- Na2LiNiO3 (space group P4_2/mnm): r²SCAN magnetic moment 0.00 μB/formula unit